| Formula | Symmetry | Method | Result |
|---|---|---|---|
| tetragonal RhIn2 | #140 | HSE | unit cell volume 242.0 Å³; number of atoms in the cell 12; volume per atom 20.16 Å³ |
| CuAu-type InGaAs2 | - | GGA-PBE | unit cell volume 106.6 Å³; number of formula units Z 1; volume per atom 26.65 Å³ |
| 1T-vanadium(IV) telluride | - | PBE+D3(BJ) | cell volume V 69.89 Å³; number of atoms in the cell 3 |
| rhombohedral Hg2Zn3Se5 | #160 | SevenNet-0 (machine-learned potential) | unit cell volume (hexagonal axes) 790.7 Å³; number of formula units Z 3 |
| hexagonal Ta4AlC3 | #194 | r2SCAN, at 300 K with vibrations | volume of the unit cell 206.1 Å³; number of atoms in the cell 16 |
| orthorhombic MgRhH | #51 | r²SCAN | cell volume 65.82 Å³; number of atoms in the cell 6; volume per atom 10.97 Å³ |
| rhombohedral Ru2CoPtSi8 | #160 | SevenNet-l3i5 (machine-learned potential) | cell volume V (hexagonal axes, Z = 3) 526.6 Å³ |
| TaSn2Se4Te2 | P3m1 | r2SCAN+D3(BJ) | cell volume V (9 atoms) 242.1 Å³ |
| monoclinic Mg2GaSi | #5 | LDA | unit cell volume (Z = 2) 151.3 Å³; volume per atom 18.91 Å³ |
| tetragonal Fr2Rb2Al5F19 | #99 | r²SCAN | unit cell volume 404.6 Å³; number of formula units Z 1; volume per atom 14.45 Å³ |
| orthorhombic Bi2GeS4 | #62 | r2SCAN+rVV10 | volume of the conventional unit cell 687.4 Å³; number of atoms in the cell 28 |
| TiPtCuAl | F-43m | MACE-MPA-0 (machine-learned potential) | unit-cell volume 232.9 Å³; number of atoms in the cell 16 |
| rhombohedral InAl2BP4 | #160 | r²SCAN | conventional cell volume (hexagonal axes, Z = 3) 469.0 Å³ |
| cubic Ca12PdZn6 | #204 | r²SCAN | volume of the conventional unit cell 1122 Å³; number of formula units Z 2; volume per atom 29.52 Å³ |
| monoclinic BaSnS2 | #14 | PET-OMat-S (machine-learned potential) | cell volume V (Z = 4) 496.1 Å³; volume per atom 31.01 Å³ |
| IrAuIn4 | R-3m | GGA-PBE | unit cell volume (hexagonal axes) 419.9 Å³; number of atoms in the cell 18; volume per atom 23.33 Å³ |